Within rSCAN, tetragonal Sr₂ScTaO₆ (P4/mmm, #123) is found to have a calculated VBM–CBM gap of 1.72 eV.
trigonal Ba₃MgSb₂O₉ (P3̄m1, #164) was studied in HSE06, where its calculated VBM–CBM gap equals 2.44 eV.
Within r2SCAN+rVV10, rhombohedral BaGa₂I₆ (R3, #146) is found to have a calculated VBM–CBM gap of 2.92 eV.
Within B3LYP, sodium sulfate-V is found to have a calculated VBM–CBM gap of 7.17 eV.
A (010) slab of orthorhombic GdRu₂B₂ (Fddd, #70) (8.9 Å thick film) was studied in HSEsol, where its calculated VBM–CBM gap equals 0.00 eV.
orthorhombic CaLuCuSe₂S (Cmcm, #63) was studied in r2SCAN, where its calculated VBM–CBM gap equals 1.38 eV.
Within HSE06, triclinic Eu(H₂PO₄)₂ (P1, #1) is found to have a calculated VBM–CBM gap of 3.10 eV.
Within HSE06, C16H17NO2 (P-1) is found to have a calculated VBM–CBM gap of 3.83 eV.
Within HSE06, monoclinic La₂ScAlS₆ (P2₁/c, #14) is found to have a calculated VBM–CBM gap of 2.80 eV.
cubic MgTi₈Sn₇F₄₈ (Fm3̄m, #225) was studied in PBE0, where its calculated VBM–CBM gap equals 4.64 eV.
Within HSE06, tetragonal RbMnI₂Cl (P4/mmm, #123) is found to have a calculated VBM–CBM gap of 3.31 eV.
Within r2SCAN-L, CaPdPtGa2 (I-4m2) is found to have a calculated VBM–CBM gap of 0.00 eV.
Within HSE06, triclinic C₈H₉BO₅ (P1̄, #2) is found to have a calculated VBM–CBM gap of 4.25 eV.
Within optB88-vdW, trigonal Mg₃Cd₃Se₅Te (P3m1, #156) (-2.4% [0001] uniaxial strain, lateral dimensions fixed) is found to have a calculated VBM–CBM gap of 0.53 eV.
Within HSE06, cubic MgTaRuAu (F4̄3m, #216) is found to have a calculated VBM–CBM gap of 0.00 eV.
Nb3VSi2Sn2 (P-6m2) was studied in HSEsol, where its calculated VBM–CBM gap equals 0.00 eV.
rhombohedral SrPd₂Ag (R3̄m, #166) was studied in r2SCAN, where its calculated VBM–CBM gap equals 0.00 eV.
Within r2SCAN, Na2LiAuSe2 (Ibam) is found to have a calculated VBM–CBM gap of 2.55 eV.
orthorhombic K₂PtSb₂ (Cmcm, #63) was studied in HSE06, where its calculated VBM–CBM gap equals 1.10 eV.
Within HSE06, TlVO3 (Pbcm) is found to have a calculated VBM–CBM gap of 4.35 eV.
Within r2SCAN, tetragonal Nb₄Co₅As₅ (I4̄, #82) is found to have a calculated VBM–CBM gap of 1.26 eV.
Within HSE06, the (100) surface of CaVAs2O8 (C2/m) (12.0 Å film) is found to have a calculated VBM–CBM gap of 0.00 eV.
scheelite-type CaZnF₄ was studied in HSE06, where its calculated VBM–CBM gap equals 7.63 eV.
Within HSE06, wurtzite magnesium telluride (P6₃mc, #186) ([112̄0]–[11̄00] shear strain: +1.5%) is found to have a calculated VBM–CBM gap of 3.27 eV. In experiments on unstrained MgTe (β, wurtzite, P63mc), the band gap is 3.49 eV (direct).